We ran r2SCAN meta-GGA on Cu₂SiSnY₂ in P6̄m2 and found that its interband imaginary permittivity ε″ at 3 eV is 8.7 and its interband imaginary permittivity ε″ at 5 eV is 10.
We ran r2SCAN meta-GGA on NbRh₆Ti₅ in Immm and found that its interband imaginary permittivity ε″ at 3 eV is 23 and its interband imaginary permittivity ε″ at 5 eV is 12.
When AuInTe in P3m1 is calculated with r²SCAN+rVV10, the interband imaginary permittivity ε″ at 0.5 eV is 4.1, the interband imaginary permittivity ε″ at 0.75 eV is 14, the interband imaginary permittivity ε″ at 1 eV is 39, the interband imaginary permittivity ε″ at 1.25 eV is 38, the interband imaginary permittivity ε″ at 1.5 eV is 35 and the interband imaginary permittivity ε″ at 2 eV is 22.
When La₄N₂S in C2/m is calculated with r2SCAN meta-GGA, the interband imaginary permittivity ε″ at 0.5 eV is 34, the interband imaginary permittivity ε″ at 0.75 eV is 22, the interband imaginary permittivity ε″ at 1 eV is 20, the interband imaginary permittivity ε″ at 1.25 eV is 16, the interband imaginary permittivity ε″ at 1.5 eV is 9.9 and the interband imaginary permittivity ε″ at 2 eV is 5.2.
We ran r2SCAN meta-GGA on antiperovskite CTlY₃ in Pm3̄m and found that its interband imaginary permittivity ε″ at 0.5 eV is 21, its interband imaginary permittivity ε″ at 0.75 eV is 17, its interband imaginary permittivity ε″ at 1 eV is 15, its interband imaginary permittivity ε″ at 1.25 eV is 13, its interband imaginary permittivity ε″ at 1.5 eV is 17 and its interband imaginary permittivity ε″ at 2 eV is 17.
When PdTaTi₂ in P4/mmm is calculated with r2SCAN meta-GGA, the interband imaginary permittivity ε″ at 0.5 eV is 59, the interband imaginary permittivity ε″ at 0.75 eV is 59, the interband imaginary permittivity ε″ at 1 eV is 42, the interband imaginary permittivity ε″ at 1.25 eV is 36, the interband imaginary permittivity ε″ at 1.5 eV is 31 and the interband imaginary permittivity ε″ at 2 eV is 20.
When MgPdP in P-62m is calculated with r2SCAN meta-GGA, the interband imaginary permittivity ε″ at 0.5 eV is 60, the interband imaginary permittivity ε″ at 0.75 eV is 39, the interband imaginary permittivity ε″ at 1 eV is 15, the interband imaginary permittivity ε″ at 1.25 eV is 8.2, the interband imaginary permittivity ε″ at 1.5 eV is 7.6 and the interband imaginary permittivity ε″ at 2 eV is 4.6.
When beta-BFe is calculated with r2SCAN meta-GGA, the interband imaginary permittivity ε″ at 0.5 eV is 57, the interband imaginary permittivity ε″ at 0.75 eV is 47, the interband imaginary permittivity ε″ at 1 eV is 41, the interband imaginary permittivity ε″ at 1.25 eV is 37, the interband imaginary permittivity ε″ at 1.5 eV is 27 and the interband imaginary permittivity ε″ at 2 eV is 22.
We ran r²SCAN+rVV10 on BaBi₂Sc in C2/m and found that its interband imaginary permittivity ε″ at 0.5 eV is 8.2, its interband imaginary permittivity ε″ at 0.75 eV is 3.6, its interband imaginary permittivity ε″ at 1 eV is 4.2, its interband imaginary permittivity ε″ at 1.25 eV is 6.1, its interband imaginary permittivity ε″ at 1.5 eV is 9.6 and its interband imaginary permittivity ε″ at 2 eV is 11.
We ran r2SCAN meta-GGA on HfMo2Al2 in P4/mbm and found that its interband imaginary permittivity ε″ at 3 eV is 21 and its interband imaginary permittivity ε″ at 5 eV is 10.
We ran r2SCAN meta-GGA on PdSb₂SrZn in P4/nmm and found that its interband imaginary permittivity ε″ at 0.5 eV is 32, its interband imaginary permittivity ε″ at 0.75 eV is 16, its interband imaginary permittivity ε″ at 1 eV is 11, its interband imaginary permittivity ε″ at 1.25 eV is 8.4, its interband imaginary permittivity ε″ at 1.5 eV is 10 and its interband imaginary permittivity ε″ at 2 eV is 11.
When NbPt₂ in Immm is calculated with r2SCAN meta-GGA, the interband imaginary permittivity ε″ at 3 eV is 26 and the interband imaginary permittivity ε″ at 5 eV is 11.
When Al₂Cu₄Pa in I4/mmm is calculated with r2SCAN meta-GGA, the interband imaginary permittivity ε″ at 0.5 eV is 48, the interband imaginary permittivity ε″ at 0.75 eV is 42, the interband imaginary permittivity ε″ at 1 eV is 44, the interband imaginary permittivity ε″ at 1.25 eV is 32, the interband imaginary permittivity ε″ at 1.5 eV is 29 and the interband imaginary permittivity ε″ at 2 eV is 28.
We ran r2SCAN meta-GGA on Sr2Pd3Sn4 in Fmmm and found that its interband imaginary permittivity ε″ at 0.5 eV is 52, its interband imaginary permittivity ε″ at 0.75 eV is 38, its interband imaginary permittivity ε″ at 1 eV is 30, its interband imaginary permittivity ε″ at 1.25 eV is 25, its interband imaginary permittivity ε″ at 1.5 eV is 26 and its interband imaginary permittivity ε″ at 2 eV is 22.
We ran r2SCAN meta-GGA on AlMoSi in P3₂12 and found that its interband imaginary permittivity ε″ at 0.5 eV is 25, its interband imaginary permittivity ε″ at 0.75 eV is 9.4, its interband imaginary permittivity ε″ at 1 eV is 15, its interband imaginary permittivity ε″ at 1.25 eV is 15, its interband imaginary permittivity ε″ at 1.5 eV is 16 and its interband imaginary permittivity ε″ at 2 eV is 13.
We ran r2SCAN meta-GGA on NTaTi in P3m1 and found that its interband imaginary permittivity ε″ at 3 eV is 15 and its interband imaginary permittivity ε″ at 5 eV is 9.6.
When PtScZnZr in Pmmm is calculated with r2SCAN meta-GGA, the interband imaginary permittivity ε″ at 0.5 eV is 57, the interband imaginary permittivity ε″ at 0.75 eV is 45, the interband imaginary permittivity ε″ at 1 eV is 34, the interband imaginary permittivity ε″ at 1.25 eV is 26, the interband imaginary permittivity ε″ at 1.5 eV is 24 and the interband imaginary permittivity ε″ at 2 eV is 15.
When Ir₃RhSi₄Y₂ in P4̄m2 is calculated with r2SCAN meta-GGA, the interband imaginary permittivity ε″ at 3 eV is 11 and the interband imaginary permittivity ε″ at 5 eV is 9.1.
We ran r2SCAN meta-GGA on Ir₇Y₃Zn₂ in R3̄m and found that its interband imaginary permittivity ε″ at 0.5 eV is 91, its interband imaginary permittivity ε″ at 0.75 eV is 56, its interband imaginary permittivity ε″ at 1 eV is 54, its interband imaginary permittivity ε″ at 1.25 eV is 45, its interband imaginary permittivity ε″ at 1.5 eV is 43 and its interband imaginary permittivity ε″ at 2 eV is 27.
We ran r2SCAN meta-GGA on BiIn₂O₈Te in Cmmm and found that its interband imaginary permittivity ε″ at 3 eV is 2.3 and its interband imaginary permittivity ε″ at 5 eV is 2.1.
We ran r2SCAN meta-GGA on Ga₄PdRh₃Y₂ in P4̄m2 and found that its interband imaginary permittivity ε″ at 3 eV is 9.8 and its interband imaginary permittivity ε″ at 5 eV is 5.9.
We ran r2SCAN meta-GGA on AlC₂GeHf₄ in P6̄m2 and found that its interband imaginary permittivity ε″ at 0.5 eV is 30, its interband imaginary permittivity ε″ at 0.75 eV is 27, its interband imaginary permittivity ε″ at 1 eV is 30, its interband imaginary permittivity ε″ at 1.25 eV is 25, its interband imaginary permittivity ε″ at 1.5 eV is 22 and its interband imaginary permittivity ε″ at 2 eV is 14.
We ran r2SCAN meta-GGA on AuCuPt₂Sc₄ in R3̄m and found that its interband imaginary permittivity ε″ at 3 eV is 4.2 and its interband imaginary permittivity ε″ at 5 eV is 12.
When FeRuZr₂ in P4/mmm is calculated with r2SCAN meta-GGA, the interband imaginary permittivity ε″ at 0.5 eV is 50, the interband imaginary permittivity ε″ at 0.75 eV is 46, the interband imaginary permittivity ε″ at 1 eV is 38, the interband imaginary permittivity ε″ at 1.25 eV is 30, the interband imaginary permittivity ε″ at 1.5 eV is 27 and the interband imaginary permittivity ε″ at 2 eV is 22.